Simulation summary

## tetragonal KCdP (space group #129)
PBEsol+D3(BJ) results
unit cell volume: 140.8 Å³
number of formula units Z: 2

## In6AsSb5 (space group Pmm2)
r2SCAN meta-GGA results
unit cell volume: 409.2 Å³
number of atoms in the cell: 12

## tetragonal Y7Ru2N4 (space group #139)
r2SCAN+rVV10 results
unit cell volume: 448.8 Å³
number of atoms in the cell: 26

## MgZnSi2O6 (space group R-3)
r2SCAN+rVV10 results
unit cell volume (hexagonal axes): 2576 Å³
number of formula units Z: 18
volume per atom: 14.31 Å³